ordered CdAlSi0.5Ge0.5O4F in C2, #5; r2SCAN; polycrystalline shear wave velocity: 3.599 km s⁻¹; ΘD (elastic): 539.2 K
Ag4PbSiS6 in Cm; MACE-MPA-0 (machine-learned potential); polycrystalline shear wave velocity: 1.421 km s⁻¹; ΘD (elastic): 165.8 K
Co3PdNi8 in C2/m, #12; EAM (force field); polycrystalline shear wave velocity: 2.799 km s⁻¹; ΘD (elastic): 415.5 K
ordered Bi2Te1.5S1.5 in Pmn21, #31; PET-OMAD-S+D3(BJ) (machine-learned potential) (remark: doubtful: it relaxed to a cell whose proportions differ from the given one's by over 8%); polycrystalline shear wave velocity: 1.382 km s⁻¹; ΘD (elastic): 151.9 K
Zr4Al5B3 in P-6m2; PBEsol; polycrystalline shear wave velocity: 4.223 km s⁻¹; ΘD (elastic): 566.3 K
Ta3VPt8Ni4 in I222, #23; MACE-MPA-0 (machine-learned potential); polycrystalline shear wave velocity: 2.460 km s⁻¹; ΘD (elastic): 335.3 K
ordered CaPb2Se1.5S1.5 in P2/m, #10; LDA; polycrystalline shear wave velocity: 2.281 km s⁻¹; ΘD (elastic): 257.5 K
La2AgPt5Al4 in Cmmm, #65; PBEsol; polycrystalline shear wave velocity: 2.559 km s⁻¹; ΘD (elastic): 323.3 K
ordered Ba0.5Sr0.5CO3 in Pm, #6; vdW-DF3-opt2; polycrystalline shear wave velocity: 2.372 km s⁻¹; ΘD (elastic): 325.1 K
ordered Mg0.5Hg0.5Te0.5Se0.5 in Cm, #8; SevenNet-0 (machine-learned potential); polycrystalline shear wave velocity: 1.486 km s⁻¹; ΘD (elastic): 156.9 K
ordered ZnAl0.5Ga1.5Se4 in R-3m, #166; MACE-MPA-0+D3(BJ) (machine-learned potential); polycrystalline shear wave velocity: 2.277 km s⁻¹; ΘD (elastic): 274.0 K
ZnAlSiN3 in P21, #4; PBEsol; polycrystalline shear wave velocity: 5.186 km s⁻¹; ΘD (elastic): 787.4 K
ordered AgInSe0.5S1.5 in C2, #5; PBEsol; polycrystalline shear wave velocity: 1.734 km s⁻¹; ΘD (elastic): 200.3 K
ordered ZnSi0.25Ge0.75O3 in R3, #146; MACE-MPA-0 (machine-learned potential); polycrystalline shear wave velocity: 4.085 km s⁻¹; ΘD (elastic): 636.5 K
ordered Hf1.5Zr1.5CP in Cm, #8; PET-OMAD-S (machine-learned potential); polycrystalline shear wave velocity: 3.310 km s⁻¹; ΘD (elastic): 434.8 K
MnSi2 (manganese disilicide) in P6422, #181; optPBE-vdW; polycrystalline shear wave velocity: 4.289 km s⁻¹; ΘD (elastic): 621.7 K
ordered Cd0.8Zn0.2Se0.4S0.4Te0.2 in C2, #5; SevenNet-0 (machine-learned potential); polycrystalline shear wave velocity: 1.646 km s⁻¹; ΘD (elastic): 181.5 K
RbGeH3 (rubidium germyl) in P21/m, #11; PBEsol; polycrystalline shear wave velocity: 1.537 km s⁻¹; ΘD (elastic): 194.5 K
AgMg3Zn2 in Amm2, #38; MACE-MPA-0 (machine-learned potential); polycrystalline shear wave velocity: 2.000 km s⁻¹; ΘD (elastic): 253.4 K
CuAgB2S4 in I-4, #82; PET-OMAD-S (machine-learned potential); polycrystalline shear wave velocity: 3.163 km s⁻¹; ΘD (elastic): 430.1 K
Cs2GeClBr3 in Immm, #71; PBEsol; polycrystalline shear wave velocity: 1.383 km s⁻¹; ΘD (elastic): 139.4 K
La2YFe2RuSi6 in C2/m, #12; PET-OMat-S (machine-learned potential); polycrystalline shear wave velocity: 2.798 km s⁻¹; ΘD (elastic): 355.4 K
EuIr3B2 in P6/mmm, #191; HSE06; polycrystalline shear wave velocity: 3.116 km s⁻¹; ΘD (elastic): 432.7 K
Pb2MnWO6 in P21/c; r2SCAN (remark: not the ground state); polycrystalline shear wave velocity: 1.922 km s⁻¹; ΘD (elastic): 273.8 K
CaPb2Te3 in Immm; PBEsol; polycrystalline shear wave velocity: 1.860 km s⁻¹; ΘD (elastic): 192.2 K
ordered CsRbTe0.5Se0.5 in P21/m, #11; MACE-MPA-0+D3(BJ) (machine-learned potential); polycrystalline shear wave velocity: 1.364 km s⁻¹; ΘD (elastic): 124.2 K
Ag2AuCu2 in Cm; EAM (force field) (remark: doubtful: it relaxed to a cell whose proportions differ from the given one's by over 8%); polycrystalline shear wave velocity: 1.688 km s⁻¹; ΘD (elastic): 229.2 K
Fe3CoNi12 in P4/mmm, #123; PBEsol; polycrystalline shear wave velocity: 3.510 km s⁻¹; ΘD (elastic): 531.3 K
ordered RhAsSe0.25S0.75 in Cm, #8; PBEsol; polycrystalline shear wave velocity: 3.367 km s⁻¹; ΘD (elastic): 435.7 K
Ag2CdSiSTe3 in Cm, #8, Cm site ordering, fraction of unlike pairs = 50%; PET-MAD-S 1.6 (machine-learned potential); polycrystalline shear wave velocity: 1.540 km s⁻¹; ΘD (elastic): 167.9 K
ordered K0.4Na0.6H in C2/m, #12; HSE06; polycrystalline shear wave velocity: 3.101 km s⁻¹; ΘD (elastic): 392.9 K